Calculated properties

crystal  space group  method  remark  result
La<sub>4</sub>Te<sub>3</sub>S  No. 166  r²SCAN+rVV10  -  cell volume V (hexagonal axes) 757.0 Å³; number of atoms in the cell 24
MgAu<sub>2</sub>SnS<sub>4</sub>  No. 121  r²SCAN+rVV10  -  volume of the conventional unit cell 370.4 Å³; number of atoms in the cell 16
KRu<sub>2</sub>P<sub>2</sub>  No. 139  r2SCAN meta-GGA  -  unit cell volume (Z = 2) 201.4 Å³
CrNi2Al  Pm-3m  DFT (PBEsol)  not the ground state  cell volume V 186.7 Å³; number of atoms in the cell 16